First-principles data

Ba2Zr3S8 (C2/m)
functional: r2SCAN and r2SCAN+rVV10
static dielectric constant: 20.3

CsCrTeO6 (P312), at 5 GPa
functional: mTASK
electron effective mass: 3.02 electron masses